Calculated properties

Calculations on Ca5Bi3O12 (P-62m) with DFT-r2SCAN yield a states at the Fermi level of 0.14 per eV per atom.
Calculations on Ge5Si3 (Pm) (+2.4% (001) biaxial strain) with DFT-r2SCAN (remark: without LO-TO splitting) yield a highest zone-center phonon frequency of 398 cm⁻¹.
Calculations on Sr6Se3TeS2 (C2/m) with DFT-PBEsol yield a hole mass (harmonic mean over directions) of 0.461 m_e, a shear modulus (Hill average) of 28.98 GPa, a Young's modulus (Hill average) of 71.64 GPa, a Poisson's ratio (Hill average) of 0.236 and a longitudinal speed of sound in a polycrystal of 4.346 km/s.
With PBEsol, with the gap widened to HSE06's, we obtain for CuCdZnAlTe4 (I-4) an electronic permittivity with the gap widened to HSE06's of 7.9 and a static permittivity with the gap widened to HSE06's of 10.3.
Calculations on AuCuF6 (R-3) with DFT-PBEsol yield a volume of 14.1 Å³ per atom.
Calculations on MgAl2TeSe3 (P1) with r2SCAN+rVV10 yield a vibrational free energy (50 K) of 36 meV/atom, a vibrational free energy (100 K) of 32 meV/atom, a vibrational free energy (200 K) of 13 meV/atom, a vibrational free energy (298 K) of -17 meV/atom, a vibrational free energy (600 K) of -148 meV/atom and a vibrational free energy (1000 K) of -380 meV/atom.
Calculations on NaBaBO3 (C2/m) with DFT-r2SCAN yield an electron Frohlich coupling of 3.13, an electron polaron binding of 160 meV, an electron polaron mass of 1.2 m_e, a hole Frohlich coupling of 9.42 and a mean longitudinal polar phonon of 48 meV.
With r2SCAN+rVV10, we obtain for Bi2Te2Se (0001) with a Cu (111) overlayer a shortest distance across of 2.71 Å and an interface dipole of 0.726 eV.
With r2SCAN with HSE06 band edges, we obtain for interstitial zirconium in La2Zr2O7 (C2/m) (remark: further charges may be stable) an emission width at 300 K (hole capture at charge +3) of 0.62 eV.
With DFT-PBEsol, we obtain for YNiAg (Pmma) a volume of 19.2 Å³ per atom.
Calculations on SrCa2Cu2 (P4/mbm) with DFT-r2SCAN yield an electrons per atom (filled shells, Cu 3d) of 9.9 and a band centre from the Fermi level (filled shells, Cu 3d) of -2.84 eV.
Calculations on electrons in SnGe3Te4 (Pmn21) with r2SCAN + SOC (remark: The undoped crystal's own electrons and holes change the coefficient by 10 μV/K or more up to 10¹⁸ per cm³ at 600 K and up to 10¹⁹ at 900 K, and the second set's often at heavier doping and lower temperature too. Those values, of which some even have their sign reversed, hang on the gap, and on giving electrons and holes the same relaxation time. r2SCAN usually makes a gap too narrow. HSE06 gives these bands a gap of 0.64 eV) yield a highest power factor over relaxation time (300 K) of 26 ×10¹⁰ W/(m K² s), a highest power factor over relaxation time (600 K) of 86 ×10¹⁰ W/(m K² s) and a highest power factor over relaxation time (900 K) of 150 ×10¹⁰ W/(m K² s).
With DFT-HSE06, we obtain for K2CaPaS4 (P2/m) a calculated least direct gap of 2.06 eV.
Calculations on Si (C2/m) (+4.5% biaxial strain in (001), no Poisson relaxation) with B3LYP yield a calculated smallest direct gap of 1.448 eV. Experimentally, unstrained Si (phase not stated) has a smallest direct gap of 3.4 eV (4.2 K, at Γ point).
With r2SCAN+rVV10 with HSE06 band edges, we obtain for the Li2O (111)–Al (111) interface an electron barrier of 4.90 eV.
Calculations on In3UI7 (P1) with r2SCAN+U yield an energy above hull of 92 meV/atom and a density of 4.97 g/cm³.
With DFT-r2SCAN, we obtain for YMgCu2Si2 (P-3m1) a field gradient Vzz (Y) of 0.37 ×10²¹ V/m², a field gradient's asymmetry (Y) of 0.00, a field gradient Vzz (Mg) of 0.00 ×10²¹ V/m², a field gradient Vzz (Cu) of 3.59 ×10²¹ V/m², a field gradient's asymmetry (Cu) of 0.00 and a quadrupole coupling size (Cu) of 19.1 MHz.
Calculations on Mn5B2 (C2/c) with DFT-r2SCAN (remark: doubtful) yield a net magnetic moment of 0.14 μB per atom.
Calculations on K4ZrS4 (P-1) with r2SCAN+rVV10 yield an electrons per atom (filled shells, K 3p) of 6.0, a band centre from the valence band top (filled shells, K 3p) of -12.70 eV, an electrons per atom (filled shells, Zr 4d) of 2.7, an electrons per atom (filled shells, S 3p) of 5.0 and a band centre from the valence band top (filled shells, S 3p) of -0.91 eV.
With r2SCAN+rVV10, we obtain for tin indium silicon oxide glass (In/(Sn+In+Si) = 0.32, Si/(Sn+In+Si) = 0.3) (remark: a learned potential made the glass; this method failed its lab check; its conductivities tend to be low) a Allen-Feldman thermal conductivity (100 K) of 0.377 W/(m K), a Allen-Feldman thermal conductivity (150 K) of 0.488 W/(m K), a Allen-Feldman thermal conductivity (200 K) of 0.560 W/(m K), a Allen-Feldman thermal conductivity (250 K) of 0.611 W/(m K), a Allen-Feldman thermal conductivity (400 K) of 0.692 W/(m K) and a Allen-Feldman thermal conductivity (500 K) of 0.718 W/(m K).
Calculations on the CaWO4 (112)–Pt (111) interface with r2SCAN+rVV10 with HSE06 band edges yield an electron barrier of 2.37 eV.
Calculations on LiLa4NiO8 (Cmmm) with r2SCAN+U shifted to the HSE06 gap yield a refractive index at 589 nm (along a) of 2.18, a refractive index at 589 nm (along b) of 2.19 and a refractive index at 589 nm (along c) of 2.18.
With DFT-HSE06, we obtain for Fr2Ga2Sb2O7 (P-3m1) a calculated least direct gap of 4.77 eV, a calculated band gap with spin-orbit coupling of 4.70 eV and a calculated least direct gap with spin-orbit coupling of 4.75 eV.
With DFT-r2SCAN, we obtain for Rb3LiSi4 (Pnma) an energy above hull of 0.0 meV/atom, a cohesive energy of 2.98 eV/atom and a density of 2.50 g/cm³.